{"formula": "HfTiO4", "sg": "P21", "xc": "SevenNet-l3i5 (machine-learned potential)", "conventional cell volume (12 atoms) [Å³]": 129.6, "volume per atom [Å³]": 10.80}
{"formula": "Cs2Na2PoTe", "sg": "Imma, orthorhombic", "xc": "DFT-HSE06", "cell volume V [Å³]": 1010, "number of atoms in the cell": 24}
{"formula": "In2SnGeGa2Te6", "sg": "Amm2, orthorhombic", "xc": "DFT-r2SCAN", "unit cell volume [Å³]": 691.4, "number of formula units Z": 2}
{"formula": "K7Mg6CdH8F13", "sg": "P-4m2, tetragonal", "xc": "DFT-r2SCAN", "volume of the unit cell (35 atoms) [Å³]": 451.9}
{"formula": "NbSi5C6", "sg": "P3m1, trigonal", "xc": "DFT-PBEsol", "conventional cell volume [Å³]": 131.6, "number of formula units Z": 1, "volume per atom [Å³]": 10.97}
{"formula": "Sc2InN3", "sg": "Pmmm", "xc": "DFT-PBEsol", "unit-cell volume (Z = 2) [Å³]": 140.2, "volume per atom [Å³]": 11.68}
{"formula": "B2 TiZn", "sg": "Pm-3m", "xc": "DFT-PBEsol", "unit cell volume (2 atoms) [Å³]": 29.83}
{"formula": "Li2HfS2Se", "sg": "C2/m, monoclinic", "xc": "PET-OMAD-S (machine-learned potential)", "unit cell volume (24 atoms) [Å³]": 485.9}
{"formula": "MgWO3", "sg": "P-1, triclinic", "xc": "DFT-r2SCAN", "unit-cell volume [Å³]": 106.7, "number of formula units Z": 2, "volume per atom [Å³]": 10.67}
{"formula": "Cs2BeMoO4", "sg": "I-4, tetragonal", "xc": "DFT-r2SCAN", "cell volume V (16 atoms) [Å³]": 272.5}
{"formula": "PdNiSb", "sg": "F-43m, cubic", "xc": "DFT-r2SCAN", "unit cell volume [Å³]": 204.9, "number of formula units Z": 4}
{"formula": "VO(PO4)", "sg": "C2/m, monoclinic", "xc": "r2SCAN+rVV10", "cell volume [Å³]": 342.4, "number of atoms in the cell": 28}
{"formula": "Mg3Zn2S5", "sg": "Immm, orthorhombic", "xc": "PET-OMat-S (machine-learned potential)", "unit cell volume [Å³]": 348.1, "number of formula units Z": 2}
{"formula": "NaMgRhH6", "sg": "F-43m, cubic", "xc": "r2SCAN+SOC", "volume of the unit cell [Å³]": 314.0, "number of atoms in the cell": 36, "volume per atom [Å³]": 8.721}
{"formula": "AlB3Sb4", "sg": "R3m, rhombohedral", "xc": "PET-OMat-S (machine-learned potential)", "unit cell volume (hexagonal axes) [Å³]": 501.7, "number of formula units Z": 3, "volume per atom [Å³]": 20.90}
{"formula": "vacancy-ordered double perovskite Cs2PdI6", "xc": "DFT-PBE", "volume of the unit cell [Å³]": 1598, "number of formula units Z": 4}
{"formula": "In2AlP3", "sg": "I4/mmm, tetragonal", "xc": "GFN1-xTB (tight binding)", "unit cell volume (Z = 2) [Å³]": 230.1}
{"formula": "Ga5P2Sb3", "sg": "Imm2, orthorhombic", "xc": "DFT-HSE06", "cell volume (20 atoms) [Å³]": 503.5, "volume per atom [Å³]": 25.17}
{"formula": "CdPb3S3Se", "sg": "R3m, rhombohedral", "xc": "DFT-r2SCAN", "unit-cell volume (hexagonal axes) [Å³]": 614.6, "number of formula units Z": 3, "volume per atom [Å³]": 25.61}
{"formula": "CdGa2O4", "sg": "P-42m, tetragonal", "xc": "DFT-r2SCAN", "unit cell volume (7 atoms) [Å³]": 98.35, "volume per atom [Å³]": 14.05}
{"formula": "HfMnAu4", "sg": "C2/m, monoclinic", "xc": "r2SCAN+rVV10", "volume of the conventional unit cell (Z = 2) [Å³]": 209.1}
{"formula": "NaLiCa2Br6", "sg": "R3, rhombohedral", "xc": "DFT-PBEsol", "volume of the unit cell (hexagonal axes) [Å³]": 862.2, "number of formula units Z": 3, "volume per atom [Å³]": 28.74}
{"formula": "tetragonal PtS", "xc": "DFT (LDA)", "volume of the unit cell (Z = 2) [Å³]": 71.62}
{"formula": "MnFe2Ni3", "sg": "P2/m, monoclinic", "xc": "DFT-PBEsol", "unit cell volume (6 atoms) [Å³]": 64.74, "volume per atom [Å³]": 10.79}